DFT results

Compound & Space group & System & Method & Remark & Barrier to splitting gaseous H2 in RPBE [eV] \\
\hline
alpha-Ta2C & P-3m1 & (0001) surface & RPBE & on (0001), nearest to Ta & 0.05 \\